Simulation summary

Q: What does r2SCAN+SOC give for the (11-20) surface of CdInSbS (R3m) (8.8 Å film)?
A: The E_vac − E_CBM is 3.82 eV.

Task: estimate the PBEsol + spin-orbit coupling result for cubic La3OSn (Pm-3m, #221).
Answer: electron-phonon resistivity at 300 K 33.0 uOhm cm